First-principles data

- Al2O3(01-12) (R-3c)/CdCN2(01-12) (R-3m) stack: r²SCAN+rVV10 with HSE06 band edges valence offset (film less substrate) -1.58 eV, conduction offset (film less substrate) 3.02 eV
- C2/m Ga2O3(100) on I-4 InPS4(100): r²SCAN+rVV10 with HSE06 band edges valence offset (film less substrate) -0.466 eV, conduction offset (film less substrate) 0.236 eV